| Crystal | Symmetry | Method | Result |
|---|---|---|---|
| CrCo2Zn intermetallic | P4/mmm | r2SCAN + spin-orbit coupling | orbital moments (spins along c, Co) 0.059 μB; orbital moments (spins along [1 −1 0], Co) 0.053 μB |
| tungsten manganese arsenide WMnAs2 | Pmn21 | r2SCAN + spin-orbit coupling | orbital moments (spins along a, Mn) 0.072 μB; orbital moments (spins along c, Mn) 0.059 μB |
| Ag2MnGaS4 | I-4 | r2SCAN + spin-orbit coupling | orbital moments (spins along c, S) -0.002 μB; orbital moments (spins along a, S) -0.002 μB |
| hafnium iron germanide Hf6FeGe2 | P-62m | r2SCAN + spin-orbit coupling | orbital moments (spins along a, Fe) 0.032 μB |
| Ti2TaPd9 intermetallic | P4/mmm | r2SCAN + spin-orbit coupling | orbital moments (spins along c, Ti) -0.002 μB; orbital moments (spins along c, Ta) -0.022 μB |
| VFe4Ga | C2/m | r2SCAN + spin-orbit coupling | orbital moments (spins along b, V) -0.030 μB |
| Ti2MnFe intermetallic | Fm-3m | r2SCAN + spin-orbit coupling | orbital moments (spins along a, Ti) -0.014 μB; orbital moments (spins along a, Mn) 0.007 μB; orbital moments (spins along a, Fe) 0.033 μB |
| magnesium cadmium chromium selenide MgCdCr4Se8 | F-43m | r2SCAN + spin-orbit coupling | orbital moments (spins along a, Cr) -0.004 μB |
| NiV5S8 | F-43m | r2SCAN + spin-orbit coupling | orbital moments (spins along a, Ni) 0.054 μB |
| hafnium titanium selenide HfTi4Se8 | R-3m | r2SCAN + spin-orbit coupling | orbital moments (spins along c, Hf) -0.007 μB; orbital moments (spins along a, Hf) 0.000 μB |
| YNb3Fe8 | P3m1 | r2SCAN + spin-orbit coupling | orbital moments (spins along c, Y) -0.004 μB; orbital moments (spins along a, Y) -0.003 μB |
| CrZrTiO6 | P42nm | r2SCAN + spin-orbit coupling | orbital moments (spins along c, Cr) -0.035 μB; orbital moments (spins along a, Cr) -0.033 μB |
| WCrRhIr intermetallic | Pmmm | r2SCAN + spin-orbit coupling | orbital moments (spins along c, Cr) -0.010 μB; orbital moments (spins along b, Cr) 0.005 μB |
| CrKTeO6 | P312 | r2SCAN + spin-orbit coupling | orbital moments (spins along c, Cr) -0.005 μB; orbital moments (spins along a, Cr) -0.022 μB |
| ScNi5 intermetallic | P6/mmm | r2SCAN + spin-orbit coupling | orbital moments (spins along c, Sc) -0.003 μB; orbital moments (spins along a, Sc) -0.003 μB |
| NiPdCu2 | Pmmn | r2SCAN + spin-orbit coupling | orbital moments (spins along a, Ni) 0.061 μB; orbital moments (spins along a, Pd) 0.003 μB |